Formula; Space group; Case; Functional; Lowest optical-branch frequency at the BZ center (negative for an imaginary mode) [cm-1]
Ba4P2O; Cmce; +1% biaxial strain in the (001) plane, other dimensions held; DFT-PBEsol; -50.92